With PET-OMat-S (machine-learned potential), we obtain for SrLa2Ag3Au3 (P-62m, hexagonal) a compression modulus of 56 GPa. With r2SCAN+rVV10, we obtain for Ba3AgIn (Cmcm, orthorhombic) a compression modulus of 17 GPa. Calculations on Ni4PtAl5 (P4/mmm) with MACE-MPA-0 (machine-learned potential) yield a compression modulus of 178 GPa. With r2SCAN+rVV10, we obtain for BaIn2Te4 (I422, tetragonal) a compression modulus of 25 GPa. Calculations on TiB (titanium monoboride) (Pnma, orthorhombic) with r2SCAN yield a compression modulus of 216 GPa. With r2SCAN, we obtain for VCrB3 (Cmcm) a compression modulus of 260 GPa. With r2SCAN, we obtain for ZrRh3B (Pm-3m, cubic) a compression modulus of 236 GPa. With PET-OMat-S (machine-learned potential), we obtain for Pt9AlGa2 (P-3m1, trigonal) a compression modulus of 210 GPa. With r2SCAN+U, we obtain for NaCu(SO4)F (C2/c, monoclinic) a compression modulus of 58 GPa. With SevenNet-l3i5 (machine-learned potential), we obtain for BaNiSnGe2 (I4mm, tetragonal) a compression modulus of 61 GPa. With r2SCAN+U, we obtain for Ba3Mn2WO9 (P-3m1, trigonal) a compression modulus of 143 GPa. With PBEsol, we obtain for Ca2Cu3AlGe4 (P-4m2) a compression modulus of 85 GPa. Calculations on ordered W0.5Mo0.5Se1.5S0.5 (P3m1, trigonal) with r2SCAN+rVV10 yield a compression modulus of 53 GPa. With PBEsol, we obtain for Sc8C5H3 (P-4m2, tetragonal) a compression modulus of 128 GPa. Calculations on Ni5Pd (Cmmm, orthorhombic) with r2SCAN yield a compression modulus of 209 GPa. With MACE-MPA-0+D3(BJ) (machine-learned potential), we obtain for Sr2Ca2IBr7 (Cm) a compression modulus of 14 GPa. With r2SCAN, we obtain for Pd5Si3 (C2/c, monoclinic) a compression modulus of 172 GPa. Calculations on Pd2Cu5 (C2/c, monoclinic) with SevenNet-l3i5 (machine-learned potential) yield a compression modulus of 157 GPa. With r2SCAN+rVV10, we obtain for Sn4Se4Br (I4/m, tetragonal) a compression modulus of 35 GPa. Calculations on orthorhombic lithium gallium selenide with r2SCAN yield a compression modulus of 39 GPa. Calculations on 2H-tin disulfide (P-3m1, trigonal) with r2SCAN+rVV10 yield a compression modulus of 36 GPa. Experimentally, it has a bulk modulus of 27.9 GPa. With r2SCAN, we obtain for InAsTe3 (P21/c) a compression modulus of 10 GPa. Calculations on SrCa2LaIn4 (R-3m, rhombohedral) with r2SCAN yield a compression modulus of 39 GPa. Calculations on LaRhSn3 (I4mm) with PET-OMAD-S (machine-learned potential) yield a compression modulus of 81 GPa. Calculations on Mg4HfTa3N8 (R-3m, rhombohedral) with r2SCAN yield a compression modulus of 225 GPa. With r2SCAN, we obtain for Pd3Tl2S2 (R-3m, rhombohedral) a compression modulus of 61 GPa. With r2SCAN, we obtain for Ti4C3O (R-3m, rhombohedral) a compression modulus of 242 GPa. With PET-OMAD-S (machine-learned potential), we obtain for MoRu2Al (P4/mmm, tetragonal) a compression modulus of 251 GPa. Calculations on Ca3(BO3)P (P63/mmc, hexagonal) with r2SCAN yield a compression modulus of 72 GPa. Calculations on LiCrGe2O6 (P21/c) with vdW-DF3-opt2 yield a compression modulus of 107 GPa. Calculations on ordered In0.5GaAl0.5S3 (C2/c, monoclinic) with r2SCAN yield a compression modulus of 76 GPa. Calculations on Sr3Co2IrO9 (C2, monoclinic) with r2SCAN+U yield a compression modulus of 150 GPa.